Calculations on C₁₈H₁₈CuN₈O₁₆ (P1̄) with r2SCAN+rVV10 yield an effective mass of electrons of 24.00 m_e.

Calculations on CuFeIBr₃ (P1) with r2SCAN+U+rVV10 yield an effective mass of electrons of 12.00 m_e.

With r²SCAN, we obtain for triclinic CaSi₂O₅ an effective mass of electrons of 0.48 m_e.

With r2SCAN+rVV10, we obtain for SrSn₂Te₃ (Pmc2₁) an effective mass of electrons of 0.27 m_e.

With LDA, we obtain for KCaHgSb (P4̄3m) (using the KBaHgSb cell parameters) an effective mass of electrons of 0.79 m_e.

Calculations on MgAtBr (C2/m) with r2SCAN+rVV10 yield an effective mass of electrons of 0.23 m_e.

With r2SCAN+U+rVV10, we obtain for V3As2O9 (P4bm) an effective mass of electrons of 6.00 m_e.

Calculations on K₂PtSe₂ (Immm) with r2SCAN+rVV10 yield an effective mass of electrons of 0.55 m_e.